We ran r2SCAN on Pt3Th in Cmcm, orthorhombic and found that its unit cell volume is 316.3 Å³ and its number of formula units Z is 4. We ran rev-vdW-DF2 on FeCl3 in P312 and found that its unit cell volume is 543.6 Å³, its number of atoms in the cell is 24 and its volume per atom is 22.65 Å³. We ran r2SCAN on C2GaSc2 in I4/mmm, tetragonal and found that its unit cell volume is 137.4 Å³ and its number of formula units Z is 2. When HfO6Sr2Ti in P4/mmm, tetragonal is calculated with PBEsol, the unit cell volume is 128.1 Å³, the number of formula units Z is 1 and the volume per atom is 12.81 Å³. We ran HSE06 on BaBiCa2PbSSb in I4mm, tetragonal and found that its unit cell volume is 480.4 Å³ and its number of atoms in the cell is 14. We ran PBEsol on epsilon-In2S3 and found that its unit cell volume (hexagonal axes, 30 atoms) is 659.0 Å³. When AuRb in Pm-3m, cubic is calculated with r2SCAN+rVV10, the unit cell volume is 65.48 Å³ and the number of atoms in the cell is 2. We ran r2SCAN on IrSe2 in Pnma, orthorhombic and found that its unit cell volume is 475.7 Å³ and its number of formula units Z is 8. We ran r2SCAN+U on IrO5V2 in Pmn2_1, orthorhombic and found that its unit cell volume (80 atoms) is 828.8 Å³ and its volume per atom is 10.36 Å³. We ran LDA on AlW3 in Fm-3m and found that its unit cell volume (Z = 4) is 240.7 Å³. When Cu15La16NaO16S16 in I-42m, tetragonal is calculated with HSE06, the unit cell volume is 2196 Å³, the number of formula units Z is 2 and the volume per atom is 17.16 Å³. We ran PBE on Hf2N2Zr in R-3m, rhombohedral and found that its unit cell volume (hexagonal axes, 15 atoms) is 212.7 Å³ and its volume per atom is 14.18 Å³. When F6HgPb in R-3, rhombohedral is calculated with MACE-MPA-0+D3(BJ) (machine-learned potential), the unit cell volume (hexagonal axes, Z = 3) is 396.8 Å³. We ran PBEsol+D3(BJ) on ordered Cd0.5Hg0.5Se in P-4m2, tetragonal and found that its unit cell volume (4 atoms) is 110.8 Å³. We ran r2SCAN on Mg2Pb3S4Se in R3m, rhombohedral and found that its unit cell volume (hexagonal axes) is 900.0 Å³ and its number of formula units Z is 3. We ran r2SCAN on MoO6YZn2 in Pca2_1, orthorhombic and found that its unit cell volume (40 atoms) is 492.4 Å³.